Task: estimate the PET-OMat-S (machine-learned potential) result for Fe3Co2Pd in P4/mmm.
Answer: unit cell volume (6 atoms) 73.67 Å³

Task: estimate the LDA result for monoclinic Ga₄TeSeS₂ in Cm.
Answer: unit cell volume (16 atoms) 382.6 Å³

Q: What does EAM (force field) give for WAu in Pm-3m?
A: The unit cell volume (2 atoms) is 33.92 Å³.

Q: What does r2SCAN give for Ba3Pb2O7 in Cmcm?
A: The unit cell volume is 813.1 Å³ and the number of atoms in the cell is 48.

Q: What does PBEsol give for tetragonal BiAg₃Se₄ in I-42m?
A: The unit cell volume (16 atoms) is 437.0 Å³.

Task: estimate the r2SCAN result for rhombohedral TlSeO₄ in R-3.
Answer: unit cell volume (hexagonal axes) 576.7 Å³ and number of atoms in the cell 36

Task: estimate the PBEsol result for cubic Au₃Cu in Pm-3m.
Answer: unit cell volume (4 atoms) 62.74 Å³ and volume per atom 15.68 Å³

Q: What does PBE+D3 give for rock-salt HoN?
A: The unit cell volume is 113.4 Å³ and the number of atoms in the cell is 8.

Q: What does PBEsol give for moganite (SiO2) in C2/c?
A: The unit cell volume (36 atoms) is 469.8 Å³ and the volume per atom is 13.05 Å³.

Q: What does r2SCAN give for tetragonal Be₈MgC₃N₂ in I-4m2?
A: The unit cell volume is 207.5 Å³, the number of formula units Z is 2 and the volume per atom is 7.410 Å³.

Task: estimate the r2SCAN+D3(BJ) result for 1T''-VTe₂ (remark: doubtful).
Answer: unit cell volume 461.9 Å³ and number of atoms in the cell 18

Task: estimate the r2SCAN result for monoclinic GaAu₃Sb in P2₁/m.
Answer: unit cell volume 231.9 Å³ and number of formula units Z 2

Task: estimate the r2SCAN result for cubic SrSiO₃ in Pm-3m.
Answer: unit cell volume (5 atoms) 48.94 Å³

Q: What does r2SCAN give for hexagonal AlZn in P6₃/mmc?
A: The unit cell volume (Z = 2) is 60.72 Å³.

Task: estimate the r2SCAN result for BaMg3S4 in P63/mmc.
Answer: unit cell volume 331.7 Å³ and number of atoms in the cell 16

Task: estimate the r2SCAN result for tetragonal AlW in P4/nmm.
Answer: unit cell volume 61.37 Å³ and number of atoms in the cell 4

Q: What does PBE give for hexagonal InAg₄Ge in P-6m2?
A: The unit cell volume (6 atoms) is 115.3 Å³ and the volume per atom is 19.22 Å³.

Task: estimate the LAK result for hexagonal Pt₅Ba in P6/mmm.
Answer: unit cell volume 122.5 Å³, number of formula units Z 1 and volume per atom 20.42 Å³

Task: estimate the LDA result for trigonal AlGa₂PAs₂ in P3m1.
Answer: unit cell volume 128.6 Å³, number of atoms in the cell 6 and volume per atom 21.43 Å³

Task: estimate the r2SCAN result for trigonal Ti₂VSi₃C₆ in P3m1.
Answer: unit cell volume (12 atoms) 137.5 Å³

Task: estimate the MS-B86bl result for tetragonal Sc₂CaTe₄ in I422.
Answer: unit cell volume 497.5 Å³, number of atoms in the cell 14 and volume per atom 35.53 Å³

Q: What does MS-PBEl give for rhombohedral TlSr₂IO₆ in R3?
A: The unit cell volume (hexagonal axes, 30 atoms) is 535.5 Å³.

Task: estimate the SevenNet-0 (machine-learned potential) result for tetragonal ordered W₀.₇₅Mo₀.₂₅O₃ in P4/mmm.
Answer: unit cell volume 230.0 Å³ and number of atoms in the cell 16

Task: estimate the r2SCAN+rVV10 result for rhombohedral ordered Mg₂Ge₀.₅Si₀.₅ in R-3m.
Answer: unit cell volume (hexagonal axes, 18 atoms) 380.3 Å³

Q: What does PBEsol give for monoclinic AgZnPd₁₀ in C2/m?
A: The unit cell volume (24 atoms) is 350.2 Å³.

Task: estimate the r2SCANh result for spinel WNa₂O₄.
Answer: unit cell volume (56 atoms) 747.6 Å³ and volume per atom 13.35 Å³

Task: estimate the SevenNet-0 (machine-learned potential) result for orthorhombic Al₃BSbAs₃ in Amm2.
Answer: unit cell volume (16 atoms) 353.7 Å³

Q: What does BEEF-vdW give for orthorhombic CSi₂Ge in Pmn2₁?
A: The unit cell volume (Z = 2) is 125.7 Å³ and the volume per atom is 15.72 Å³.

Q: What does r2SCAN give for La6RuIrAu2 in P21/c?
A: The unit cell volume (Z = 2) is 611.4 Å³.

Task: estimate the r2SCAN+rVV10 result for monoclinic TiSbTe₄ in P2₁/m.
Answer: unit cell volume (12 atoms) 360.6 Å³

Q: What does PBEsol give for hexagonal MoZnN₂ in P-6m2?
A: The unit cell volume (Z = 4) is 157.5 Å³.

Q: What does optB86b-vdW give for Ba2PtCu in R3m?
A: The unit cell volume (hexagonal axes) is 422.9 Å³ and the number of atoms in the cell is 12.